DFT (r2SCAN) run on LiTbO2 (P1) finished: cell volume = 157.7 Å³, number of formula units Z = 3, volume per atom = 13.14 Å³
DFT (r2SCAN) run on Ca2LaInS4 (P2/m) finished: cell volume V = 205.1 Å³, number of atoms in the cell = 8, volume per atom = 25.64 Å³
DFT (LDA) run on Sb2GaAs3 (P3m1) finished: cell volume V = 168.9 Å³, number of formula units Z = 1
revTPSS run on HfVCSi (R3m) finished: unit cell volume (hexagonal axes, 12 atoms) = 160.4 Å³
DFT (r2SCAN) run on ScW2Ge (C2/m) finished: conventional cell volume = 2829 Å³, number of formula units Z = 40
PET-MAD-S 1.6 (machine-learned potential) run on Ba2AuO2Cl (R-3m) finished: unit cell volume (hexagonal axes, Z = 3) = 471.4 Å³
HSE12s run on Sc4PdPt2Ga (R-3m) finished: volume of the conventional unit cell (hexagonal axes) = 434.5 Å³, number of atoms in the cell = 24
PBE+D3(BJ) run on HfTiS2Se2 (P3m1) finished: cell volume (6 atoms) = 127.1 Å³